## Sr2IrPtGa4 in Amm2, no. 38
r2SCAN results
volume of the conventional unit cell: 345.9 Å³
number of formula units Z: 2

## ThOF2 in P63/m
r2SCAN results
volume of the conventional unit cell: 371.3 Å³
number of formula units Z: 6
volume per atom: 15.47 Å³

## C14H21NO3Si in P-1
r2SCAN+rVV10 results
volume of the conventional unit cell: 735.2 Å³
number of atoms in the cell: 80

## Tb2ErNi2 in C2/m
r2SCAN results
volume of the conventional unit cell: 442.6 Å³
number of formula units Z: 4

## ordered MoSSe0.25Te0.75 in Cm, no. 8
SevenNet-l3i5+D3(BJ) (machine-learned potential) results
volume of the conventional unit cell: 480.4 Å³
number of atoms in the cell: 24

## CeIr2 in Fd-3m
HSE06+D3 results
volume of the conventional unit cell (Z = 8): 410.4 Å³
volume per atom: 17.10 Å³

## TaNb5N3 in Cm, no. 8
r2SCAN+SOC results
volume of the conventional unit cell: 241.8 Å³
number of formula units Z: 2
volume per atom: 13.43 Å³

## Pb4HgS3Se2 in I4mm
r2SCAN-L results
volume of the conventional unit cell (Z = 2): 538.9 Å³
volume per atom: 26.95 Å³

## ZrSeS4 in P2/m, no. 10
rVV10 results
volume of the conventional unit cell (6 atoms): 136.1 Å³

## CrTiSnO6 in P42nm, no. 102
r2SCAN+U results
volume of the conventional unit cell (Z = 2): 191.9 Å³

## ordered GaSe0.5S0.5 in P3m1, no. 156
rVV10 results
volume of the conventional unit cell (8 atoms): 191.7 Å³

## Ba2SrB18 in P4/mmm, no. 123
r2SCAN results
volume of the conventional unit cell: 228.9 Å³
number of formula units Z: 1
volume per atom: 10.90 Å³

## NbS2F2 in P-1, no. 2
HSE06+D3(BJ) results
volume of the conventional unit cell (Z = 2): 160.3 Å³
volume per atom: 16.03 Å³

## K2CeNb5O15 in P4/mbm, no. 127
r2SCAN+U results
volume of the conventional unit cell: 622.4 Å³
number of atoms in the cell: 46

## TaWCo6 in P-6m2
MACE-MPA-0 (machine-learned potential) results
volume of the conventional unit cell (8 atoms): 95.36 Å³

## HfZrO4 in I41/a
PBEsol results
volume of the conventional unit cell: 263.2 Å³
number of atoms in the cell: 24
volume per atom: 10.97 Å³